Simulation summary

With BEEF-vdW, we obtain for ZrNiSi (Imma, No. 74) a volume of the unit cell of 174.9 Å³, a number of formula units Z of 4 and a volume per atom of 14.58 Å³.
With GGA-PBEsol, we obtain for B2S3 (P3121, No. 152) a unit-cell volume of 261.7 Å³ and a number of formula units Z of 3.
Calculations on Ni3O(OH)4 (P-3m1, No. 164) with r²SCAN+U+rVV10 yield a unit cell volume of 94.56 Å³, a number of atoms in the cell of 12 and a volume per atom of 7.880 Å³.
Calculations on HfRhAu2 (P4/mmm, No. 123) with GGA-PBEsol yield a unit cell volume (Z = 1) of 66.49 Å³ and a volume per atom of 16.62 Å³.
Calculations on Cr3Ir7 (C2/m, No. 12) with MACE-MPA-0 (machine-learned potential) yield a unit cell volume of 278.2 Å³ and a number of atoms in the cell of 20.
With r²SCAN, we obtain for Zn3GeTe2F6 (C2, No. 5) a volume of the unit cell of 408.2 Å³, a number of atoms in the cell of 24 and a volume per atom of 17.01 Å³.
Calculations on BiIrSe3 (Pnma, No. 62) with r²SCAN+D4 yield a volume of the unit cell of 462.0 Å³, a number of atoms in the cell of 20 and a volume per atom of 23.10 Å³.
Calculations on CaMg2Zn6 (Immm) with r²SCAN yield a cell volume of 330.3 Å³ and a number of formula units Z of 2.
With GGA-PBEsol, we obtain for BaIr2Ga5 (Immm, No. 71) a unit cell volume of 309.5 Å³ and a number of formula units Z of 2.
Calculations on RbCaPuCl6 (P-31c, No. 163) with r²SCAN+rVV10 yield a unit cell volume (Z = 2) of 596.2 Å³ and a volume per atom of 33.12 Å³.
Calculations on Mn2Fe4CoNi2Pd3 (Pmm2, No. 25) with r²SCAN (remark: doubtful: it relaxed to a cell whose proportions differ from the given one's by over 8%) yield a cell volume (Z = 1) of 156.3 Å³ and a volume per atom of 13.03 Å³.
Calculations on In2GaPSb2 (P-4m2, No. 115) with PET-OMat-S (machine-learned potential) yield a cell volume (12 atoms) of 370.2 Å³.